Computed values

We ran r2SCAN on NbTcP in Pnma and found that its ε″ (interband, 3 eV) is 21 and its ε″ (interband, 5 eV) is 12.

When orthorhombic Cu₄TeS₃ in Pmn2₁, orthorhombic is calculated with r2SCAN+rVV10, the mean atomic volume is 18.6 Å³ per atom.

We ran PET-OMat-S+D3(BJ) (machine-learned potential) on triclinic GaAuBrI₃ in P1, triclinic and found that its ΔHf is -0.64 eV per atom.

When gamma-SeO₂ in Pmc2₁, orthorhombic is calculated with r2SCAN and r2SCAN+rVV10 (remark: signs depend on the cell's orientation), the Pockels coefficient r51 is 9.69 pm/V, the Pockels coefficient r33 is 8.50 pm/V, the Pockels coefficient r13 is 3.19 pm/V, the Pockels coefficient r42 is 2.41 pm/V and the Pockels coefficient r23 is -0.37 pm/V.

When corundum-structured Al₂O₃(0001) covered by Cu₃Au(111) is calculated with r2SCAN+rVV10 with HSE06 band edges, the n-type Schottky barrier height is 4.91 eV.

When SrMnRuAs2 in I-4m2 is calculated with r2SCAN (remark: metallic, and in good metals electrons carry most of the heat), the bulk modulus divided by modulus of rigidity is 2.19, the vl is 4.26 km/s, the vt is 2.27 km/s, the average sound velocity is 2.54 km/s, the Debye temperature θD is 278 K and the minimum phonon thermal conductivity is 0.66 W/(m·K).

When tetragonal IrNi₃Ca₂Ge₄ in P4̄m2, tetragonal is calculated with r2SCAN, the absorption cross section per particle volume (C_abs/V) for a small sphere immersed in water, 400 to 700 nm is 25 μm²/μm³ and the absorption cross section per particle volume (C_abs/V) for a small sphere immersed in water, 700 to 1350 nm is 4.8 μm²/μm³.

We ran r2SCAN+rVV10 on orthorhombic AlFe₆VTi₂Si₂ in Immm, orthorhombic and found that its mean atomic volume is 11.2 Å³ per atom.

We ran r2SCAN on KMn(SeO4)2 in P-1 and found that its elastic constant C11 is 87.7 GPa, its elastic constant C12 is 29.2 GPa, its elastic constant C13 is 15.4 GPa, its elastic constant C22 is 87.4 GPa, its elastic constant C23 is 19.7 GPa and its elastic constant C33 is 41.7 GPa.

When CsCl-type AuMg is calculated with r2SCAN, the bare plasma frequency ωpl is 9.06 eV, the rms Fermi velocity ⟨v_F²⟩^(1/2) is 14.4 ×10⁵ m/s and the ρλ is 8.75 ×10⁻¹⁶ Ω m².

When tetragonal TiZrBa₂N₄ in P4mm, tetragonal (at a temperature of 600 K) is calculated with r2SCAN, the phonon thermal conductivity is 3.1 W/(m·K), the lattice thermal conductivity κ_pure of isotopically pure material is 3.1 W/(m·K), the lattice contribution to the thermal conductivity with 100 nm grains is 2.4 W/(m·K), the phononic thermal diffusivity is 1.4 mm²/s, the constant-volume heat capacity is 2.28 MJ/(m³ K) and the anharmonic phonon linewidth as a percentage of phonon frequency (weighted by heat capacity) is 4.2.

We ran r2SCAN shifted to the HSE06 gap on orthorhombic Ag₂SiS₃ in Cmc2₁, orthorhombic and found that its calculated optical absorption onset relative to Eg is 0.49 eV, its photon energy at which the direct absorption coefficient reaches 10 μm⁻¹ is 3.42 eV, its direct contribution to the absorption coefficient at 589 nm is 0.00 per μm and its maximum theoretical PV efficiency for a 0.5-micrometer-thick absorber (direct absorption only) is 5.0 %.